First-principles data

When monoclinic C₂H₆NiO₆ in P2₁/c, #14 is calculated with r2SCAN+U+rVV10, the formation energy from the elements is -1.07 eV per atom.

When hexagonal Mg(10-10) with a hexagonal LaGa₂(10-11) overlayer, coincidence cell 3 is calculated with r2SCAN+rVV10, the W_sep is 1.44 J/m², the shortest interatomic distance across the interface is 2.62 Å and the ΔΦ (film relative to the substrate) is 0.0330 eV.

We ran r²SCAN on rhombohedral IrBaF₆ in R-3, #148 and found that its convex hull distance ΔE_hull is 68 meV/atom, its E_coh is 4.46 eV per atom, its calculated density is 5.61 g/cm³ and its formation energy with SOC is -2.688 eV per atom.

We ran r²SCAN on cubic SnRh₂Ca in Fm-3m, #225 and found that its reflectivity at 450 nm is 52 %, its reflectivity at 550 nm is 47 %, its reflectivity at 633 nm is 40 % and its reflectivity at 650 nm is 41 %.

We ran HSE06 on the Zr 3d5/2 core level of ZrSe3 in Cmcm and found that its EB referred to the valence-band maximum (VBM) is 178.96 eV.

We ran r2SCAN shifted to the HSE06 gap on Li3EuMnN3 in R-3 and found that its n⊥c (λ = 589 nm) is 1.46 and its refractive index nc at 589 nm is 2.43.

When hole transport in Aurivillius-phase Ta₂Bi₂BaO₉ in I4/mmm, #139 is calculated with r2SCAN + SOC, the thermopower at 600 K for a doping level of 1e+18 cm⁻³ is 735 uV/K, the thermopower at 600 K for a doping level of 1e+19 cm⁻³ is 536 uV/K, the thermopower at 600 K for a doping level of 1e+20 cm⁻³ is 340 uV/K and the thermopower at 600 K for a doping level of 1e+21 cm⁻³ is 153 uV/K.

We ran PET-OMAD-S (machine-learned potential) on triclinic Ga₃AlSe₆ in P1, #1 and found that its cell volume per atom is 24.5 Å³/atom.

In the lab, HfSrO3 (cubic perovskite, Pm-3m) shows a band gap of 6.1 eV. We ran LDA on tetragonal HfSrO₃ in I4/mcm, #140 and found that its calculated widest gap in the density of states around EF is 4.065 eV and its calculated energy of the lowest unoccupied state relative to the highest occupied state is 4.065 eV.

When Sc2Zr8O19 in P-4m2 is calculated with r²SCAN, the peak electromechanical coupling k² of the shear thickness mode is 3.0 %, the largest effective transverse piezoelectric coefficient of a clamped film is 1.25 C m⁻² and the largest piezoelectric energy harvesting (PEH) figure of merit is 3.3 GPa.

When triclinic AgIBr in P-1, #2 is calculated with r2SCAN+rVV10, the incompressibility is 20 GPa.

We ran r²SCAN on orthorhombic La₂SbS₅ in Pbam, #55 and found that its spectral width of the hyperbolic regime is 0.27 eV and its mean imaginary dielectric constant ε₂ due to interband transitions at wavelengths of 800 to 2500 nm is 1.8.

When hexagonal ZnTi₆Te₂ in P-62m, #189 is calculated with r²SCAN, the density of states at the Fermi level with spin-orbit coupling is 0.46 per eV per atom.

When trigonal PuLi₃As₂ in P-3m1, #164 is calculated with r²SCAN, the cell volume per atom is 18.2 Å³/atom.

We ran PBEsol on tetragonal GaNiTi₂ in P4/mmm, #123 (remark: doubtful: two programs disagree under PBEsol) and found that its c-axis resistivity–mean free path product is 12.36 10⁻¹⁶ Ω m².

We ran HSE06 + SOC on holes in KYO2 in R-3m and found that its thermopower at 900 K for a doping level of 1e+18 cm⁻³ is 898 uV/K, its thermopower at 900 K for a doping level of 1e+19 cm⁻³ is 700 uV/K, its thermopower at 900 K for a doping level of 1e+20 cm⁻³ is 502 uV/K and its thermopower at 900 K for a doping level of 1e+21 cm⁻³ is 306 uV/K.

We ran r²SCAN on cubic Zn₃Mo₃N in Fd-3m, #227 and found that its density of electronic states at εF is 0.54 per eV per atom.

We ran r²SCAN on a (010) slab of orthorhombic perovskite ScYO₃ and found that its surface formation energy is 1.43 J/m².

When orthorhombic Ca₃SrS₄ in Cmmm, #65 is calculated with r²SCAN, the bulk modulus divided by modulus of rigidity is 1.45, the longitudinal elastic wave velocity (vl) is 6.26 km/s, the transverse wave speed cT is 3.75 km/s, the vm is 4.15 km/s, the θD is 427 K and the minimum lattice thermal conductivity κ_min is 0.91 W m⁻¹ K⁻¹.

We ran r2SCAN+U on monoclinic CrLi₂P₂O₇ in P2₁, #4 and found that its shortest P–O distance is 1.50 Å, its shortest Li–O distance is 1.87 Å and its shortest Cr–O distance is 2.00 Å.

We ran r²SCAN on orthorhombic EuH₂ in Pnma, #62 and found that its root-mean-square displacement of Eu along one axis at 298 K is 0.092 Å and its root-mean-square displacement of H along one axis at 298 K is 0.163 Å.

When triclinic C₇H₁₂ClNO₆ in P-1, #2 is calculated with r2SCAN+rVV10, the hole effective mass mh* at 3° from [010] is 8.7 m0 and the hole effective mass mh* at 16° from the (001) normal is 18 m0.

When monoclinic In₅Co₂Hf₄ in P2/m, #10 is calculated with r²SCAN, the n(Hf 5d) per atom summed over filled states is 3.1, the mean energy of the filled hafnium 5d states measured from the Fermi level is -2.37 eV, the n(Co 3d) per atom summed over filled states is 7.8, the mean energy of the filled cobalt 3d states measured from the Fermi level is -2.29 eV, the n(In 5s) per atom summed over filled states is 1.0 and the mean energy of the filled indium 5s states measured from the Fermi level is -6.07 eV.

When WPt6Ag in P4/mmm is calculated with r²SCAN, the density of states at the Fermi level with spin-orbit coupling is 0.60 per eV per atom.